Crystal & Symmetry & Case & Method & Seebeck coefficient at 300 K (doping 1e+18 per cm³) [μV/K] & Seebeck coefficient at 300 K (doping 1e+19 per cm³) [μV/K] & Seebeck coefficient at 300 K (doping 1e+20 per cm³) [μV/K] & Seebeck coefficient at 300 K (doping 1e+21 per cm³) [μV/K] \\
\hline
ZnAl2SeS3 & P1 & positive charge carriers (holes) & HSE06 + SOC & 628 & 431 & 247 & 106 \\
MgSeO4 & Pnma & holes & HSE06 + SOC & 674 & 476 & 281 & 111 \\
Lu(SeO3)F & P21/m & electrons & r2SCAN + SOC & -572 & -375 & -187 & -55 \\
ordered Ba0.75Sr0.25TiO3 & I4mm & positive charge carriers (holes) & HSE06 + SOC & 632 & 435 & 242 & 72 \\
β-Sr2GeN2 & - & positive charge carriers (holes) & HSE06 + SOC & -7 & 19 & 60 & 22 \\
ordered MgSnAs1.5P0.5 & C2 & positive charge carriers (holes) & HSE06 + SOC & 434 & 253 & 125 & 49 \\
Sr4SnS5 & I4 & holes & HSE06 + SOC & 632 & 433 & 234 & 34 \\